crystal; symmetry; theory; result
SrCaNi4Sn2; P-6m2, no. 187; r2SCAN; "formation energy relative to the convex hull 65 meV atom⁻¹; E_coh per atom 3.95 eV atom⁻¹; DOS at the Fermi level 0.57 per eV per atom; bare electronic specific heat coefficient γ 10.72 mJ/(mol K²); volumetric mass density 6.03 g/cm3; formation energy with SOC -0.325 eV atom⁻¹"
K3Pd3As2; R-3m, no. 166; r2SCAN+rVV10; "formation energy relative to the convex hull 0.0 meV atom⁻¹; E_coh per atom 3.24 eV atom⁻¹; DOS at the Fermi level 0.39 per eV per atom; bare electronic specific heat coefficient γ 7.36 mJ/(mol K²); volumetric mass density 5.05 g/cm3"
NaSCN (sodium rhodanide); Pnma, no. 62; r2SCAN; "CV,m at 50 K 24.8 J/(mol K); CV,m at 100 K 48.8 J/(mol K); CV,m at 200 K 68.0 J/(mol K); CV,m at 298 K 77.2 J/(mol K); CV,m at 600 K 88.0 J/(mol K); CV,m at 1000 K 93.6 J/(mol K)"
MgTi4S8; R-3m, no. 166; r2SCAN; "formation energy relative to the convex hull 28 meV atom⁻¹; E_coh per atom 4.95 eV atom⁻¹; DOS at the Fermi level 0.40 per eV per atom; bare electronic specific heat coefficient γ 12.2 mJ/(mol K²); volumetric mass density 3.19 g/cm3"